Crystal & Symmetry & System & Method & Result \\
\hline
hexagonal Hf₂AgN & P6₃/mmc, No. 194 & (101̄1) face & r2SCAN & surface energy per unit area 1.81 J/m² \\
SrFe$_{2}$Si$_{2}$ & No. 70 & - & r2SCAN & logarithmic volume derivative of the magnetic moment 2.28; bulk modulus of elasticity 62.0 GPa \\